Simulation summary

According to r²SCAN, the (102) face of BiZr₂O₂ (bismuth zirconium oxide) (space group I4/mmm) has a surface energy of 1.05 J/m2. At the AM05 level, the Mg-Nb-Ni compound MgNbNi₂ (space group Fm3̄m) shows a volume of 13.8 Å³/atom. At the r²SCAN level, YTiSb (yttrium titanium antimonide) (space group P4/nmm) shows a largest spin moment within a sphere of 0.91 μB. According to r2SCAN + spin-orbit coupling, TmAgTe2 (space group P-421m) (remark: The undoped crystal's own electrons and holes change the coefficient by 10 μV/K or more up to 10¹⁸ per cm³ at 900 K, and the second set's often at heavier doping and lower temperature too. Those values hang on the gap, and on giving electrons and holes the same relaxation time. r2SCAN usually makes a gap too narrow. In the DFT code and without spin-orbit coupling, HSE06 gives these bands a gap of 1.40 eV) has a undoped Seebeck coefficient (600 K) of 141 μV/K and a undoped Seebeck coefficient (900 K) of 67 μV/K. At the r²SCAN level, Rb₂Li₂PbO₄ (rubidium lithium lead oxide) (space group C2/m) shows a lowest optical phonon at the zone centre (negative if imaginary) of 58.79 cm⁻¹, a mean electronic relative permittivity of 3.727 and a long-wavelength refractive index (mean over directions) of 1.931. According to r2SCAN+rVV10 shifted to the HSE06 gap, AgCdTeBr (space group R3m) has a refractive index at long wavelengths of 2.33, an electronic permittivity of 5.45, a refractive index at 589 nm of 2.58, a birefringence at long wavelengths of 0.097, a birefringence at 589 nm of 0.012 and an onset of direct absorption at 1 per μm of 1.76 eV. At the r²SCAN level, SrBiO₂(NO₃) (space group Cm) shows a formation energy of -1.50 eV/atom. According to optB88-vdW, Hf3ZrN4 (space group P4/mmm) has a formation energy of -1.97 eV/atom. At the r²SCAN level, Na₂Ba₂B₁₀O₁₇(OH)₂ (space group C2) (at 600 K) shows a median free path (heat carriers) of 7.2 nm, a median speed (heat carriers) of 3.1 km/s and a median lifetime (heat carriers) of 2.2 ps. According to HSE06, the (100) face of BeZn₃S₄ (beryllium zinc sulfide) (space group I4̄2m) (5.2 Å film) has a surface energy of 1.36 J/m2. At the r²SCAN level, FeNi4Ir2 (space group C2/m) shows a resistivity times mean free path along worst axis of 13.1 ×10⁻¹⁶ Ω m² and a spin polarisation of current of 6 %. At the r²SCAN level, LaTaN3 (space group C2/m) shows an energy above hull of 89 meV/atom, a cohesive energy of 6.59 eV/atom, a density of 8.11 g/cm³ and a formation energy with spin-orbit coupling of -1.342 eV/atom. According to r²SCAN, SbInF₆ (space group R3̄) (remark: doubtful) has a volume of 16.4 Å³/atom. According to r²SCAN, interstitial Cl in amorphous SiO2 (mean over sites, Fermi level at the valence band's top, against Cl2 molecules) (remark: the same calculation in HSE06 failed its lab check; a learned potential made the glass) has a formation energy (charge +1) of 0.30 eV, a formation energy (charge 0) of 1.02 eV and a formation energy (charge -1) of 3.55 eV. According to r²SCAN, Ca2RhVO6 (space group P21/c) has a hole mass (at 14° from c) of 3.2 m_e, a hole mass (along b) of 3.9 m_e and a hole mass (at 14° from the normal to the bc plane) of 4.0 m_e. According to r2SCAN + spin-orbit coupling, hole carriers in SrCa₂N₂ (strontium calcium nitride) (space group P3̄m1) has a Seebeck coefficient at 900 K (doping 1e+18 per cm³) of 823 μV/K, a Seebeck coefficient at 900 K (doping 1e+19 per cm³) of 624 μV/K, a Seebeck coefficient at 900 K (doping 1e+20 per cm³) of 427 μV/K and a Seebeck coefficient at 900 K (doping 1e+21 per cm³) of 235 μV/K.